1. B4CO4 (space group I-4): hybrid DFT (HSE06) cell volume 118.9 Å³, number of atoms in the cell 18, volume per atom 6.607 Å³
2. Nb$_5$Al$_4$C$_8$ (space group R$\bar{3}$m, rhombohedral): DFT (r2SCAN) cell volume V (hexagonal axes) 573.8 Å³, number of atoms in the cell 51
3. Pt (space group Fm$\bar{3}$m, cubic): GFN1-xTB (tight binding) volume of the unit cell (4 atoms) 69.25 Å³
4. rock-salt SrSe (space group Fm$\bar{3}$m, cubic): r2SCAN+D3(BJ) conventional cell volume 243.0 Å³, number of formula units Z 4
5. ZrTe$_5$ (space group Cmcm, orthorhombic): r2SCAN+rVV10 conventional cell volume (Z = 4) 813.6 Å³
6. Sr$_3$GaN$_3$ (space group P2$_1$/c, monoclinic): r2SCAN+rVV10 unit cell volume (28 atoms) 479.9 Å³
7. HfTi$_3$Si$_8$ (space group Amm2, orthorhombic): PET-OMat-S (machine-learned potential) unit cell volume (24 atoms) 358.1 Å³
8. Zn$_5$Se$_4$S (space group R3m, rhombohedral): DFT (r2SCAN) unit cell volume (hexagonal axes) 663.0 Å³, number of atoms in the cell 30, volume per atom 22.10 Å³
9. Ba$_4$Ti$_3$O$_{10}$ (space group Fmm2, orthorhombic): DFT (r2SCAN) unit cell volume (Z = 4) 952.0 Å³, volume per atom 14.00 Å³
10. hexagonal CdTe: DFT-LDA cell volume V (4 atoms) 132.8 Å³, volume per atom 33.20 Å³
11. Y$_5$ScWO$_{12}$ (space group P1, triclinic): DFT (PBEsol) unit-cell volume 246.4 Å³, number of formula units Z 1
12. LiAsF$_6$ (space group R$\bar{3}$, rhombohedral): CHGNet 0.3.0+D3(BJ) (machine-learned potential) cell volume V (hexagonal axes) 279.3 Å³, number of formula units Z 3, volume per atom 11.64 Å³
13. Ti$_4$RuOs$_3$ (space group Im$\bar{3}$m, cubic): DFT (r2SCAN) cell volume (16 atoms) 233.1 Å³
14. AgPbSeF (space group P4/nmm, tetragonal): PET-MAD-S 1.6 (machine-learned potential) volume of the conventional unit cell (8 atoms) 162.6 Å³
15. Ir$_5$InAl$_4$ (space group P4/mmm, tetragonal): DFT (r2SCAN) unit cell volume 141.1 Å³, number of atoms in the cell 10
16. HfNbF6 (space group Fm-3m): DFT (r2SCAN) cell volume 573.3 Å³, number of formula units Z 4, volume per atom 17.92 Å³
17. MgCo6Ge6 (space group P6/mmm): MACE-MPA-0 (machine-learned potential) cell volume V 171.5 Å³, number of formula units Z 1
18. In$_3$PAs$_2$ (space group I$\bar{4}$m2, tetragonal): GFN1-xTB (tight binding) unit-cell volume (Z = 2) 330.3 Å³
19. Mg$_4$SnGe (space group P4/mmm, tetragonal): DFT-LDA volume of the conventional unit cell 135.6 Å³, number of formula units Z 1
20. Cu$_2$BeSiS$_4$ (space group I$\bar{4}$, tetragonal): r2SCAN+rVV10 unit-cell volume 262.4 Å³, number of atoms in the cell 16
21. BiTiSbO$_6$ (space group P312, trigonal): r2SCAN+rVV10 unit cell volume 116.5 Å³, number of formula units Z 1
22. Lu2ScAlO6 (space group R-3): SevenNet-l3i5 (machine-learned potential) volume of the conventional unit cell (hexagonal axes, 30 atoms) 345.2 Å³, volume per atom 11.51 Å³
23. Y$_2$Zn$_{16}$Ga (space group R3m, rhombohedral): DFT (r2SCAN) volume of the unit cell (hexagonal axes) 885.2 Å³, number of formula units Z 3
24. FeBeSi (space group I4mm, tetragonal): DFT (r2SCAN) volume of the conventional unit cell (6 atoms) 57.18 Å³
25. Ti$_3$SiC$_2$ (space group P6$_3$/mmc, hexagonal): AM05 conventional cell volume (Z = 2) 140.3 Å³
26. La$_2$NiGa (space group P4/mmm, tetragonal): MACE-MPA-0 (machine-learned potential) cell volume (Z = 1) 98.71 Å³
27. Pb2(VO)3(SeO3)5 (space group Pnma): PBE+U cell volume V (112 atoms) 1753 Å³
28. Ga$_2$AlP$_3$ (space group I$\bar{4}$m2, tetragonal): DFT (PBE) unit cell volume 250.2 Å³, number of atoms in the cell 12, volume per atom 20.85 Å³
29. Zr4N3 (space group Cmmm): PET-OMAD-S (machine-learned potential) unit cell volume (Z = 2) 189.5 Å³
30. Na$_2$AlF$_5$ (space group Immm, orthorhombic): DFT (PBEsol) unit cell volume (16 atoms) 197.3 Å³, volume per atom 12.33 Å³
31. Hf$_3$Ni$_3$Sb$_4$ (space group Cm, monoclinic): r2SCAN+rVV10 unit cell volume (20 atoms) 418.8 Å³
32. IrSi$_2$ (space group Pnnm, orthorhombic): hybrid DFT (HSE06) cell volume V (Z = 2) 92.06 Å³, volume per atom 15.34 Å³